DFT results

1. Ag2Br6CaRb2 [C2/m]: r²SCAN+rVV10 mean Bader effective charge Q_B of Rb 0.86 e, mean Bader effective charge Q_B of Ag 0.47 e, mean Bader effective charge Q_B of Ca 1.56 e, mean Bader effective charge Q_B of Br -0.70 e
2. FI3PdRb2 [Amm2]: r²SCAN+rVV10 mean Bader effective charge Q_B of Rb 0.85 e, mean Bader effective charge Q_B of Pd 0.31 e, mean Bader effective charge Q_B of I -0.41 e, mean Bader effective charge Q_B of F -0.78 e
3. Co2PdSe4 [C2/m]: r²SCAN mean Bader effective charge Q_B of Co 0.57 e, mean Bader effective charge Q_B of Pd 0.25 e, mean Bader effective charge Q_B of Se -0.35 e
4. scandium(III) selenide (Sc2Se3) [P21/m]: r²SCAN+rVV10 mean Bader effective charge Q_B of Sc 1.79 e, mean Bader effective charge Q_B of Se -1.19 e
5. O24P6TiV3 [R3]: r²SCAN+U mean Bader effective charge Q_B of Ti 2.53 e, mean Bader effective charge Q_B of V 2.47 e, mean Bader effective charge Q_B of P 3.92 e, mean Bader effective charge Q_B of O -1.39 e
6. Y2ZnBi4 [P-4m2]: r²SCAN+rVV10 mean Bader effective charge Q_B of Y 1.64 e, mean Bader effective charge Q_B of Zn -0.11 e, mean Bader effective charge Q_B of Bi -0.79 e
7. AlIn2Sr8 [Immm]: r²SCAN mean Bader effective charge Q_B of Sr 1.10 e, mean Bader effective charge Q_B of In -2.90 e, mean Bader effective charge Q_B of Al -3.00 e
8. HfZr2Ru3 [P4/mmm]: r²SCAN mean Bader effective charge Q_B of Hf 1.57 e, mean Bader effective charge Q_B of Zr 1.56 e, mean Bader effective charge Q_B of Ru -1.56 e